DFT results

| Formula | Symmetry | Method | Result |
|---|---|---|---|
| Cu3NaTe2 | #166 | HSE06 | volume of the unit cell (hexagonal axes) 380.0 Å³; number of atoms in the cell 18; volume per atom 21.11 Å³ |
| rocksalt MnO | - | r²SCAN+U | volume of the unit cell 87.68 Å³; number of atoms in the cell 8 |
| CdNa2Si | #216 | LDA | volume of the unit cell 305.3 Å³; number of atoms in the cell 16; volume per atom 19.08 Å³ |
| YAg3Sc2Te6 | C2/m | r²SCAN+rVV10 | volume of the unit cell (Z = 2) 652.6 Å³; volume per atom 27.19 Å³ |